DFT results

Task: estimate the r2SCAN+U result for the (111) face of Y2MgMnO6 (C2/m) (O-terminated, with O and O beneath).
Answer: surface energy 1.34 J m⁻²